DFT results

Within r²SCAN, Sn2CdBeSbAs3 (Cm) (-1.2% equibiaxial strain in (001)) is found to have a softest optical mode frequency at q = 0 (negative if unstable) of 54.40 cm-1.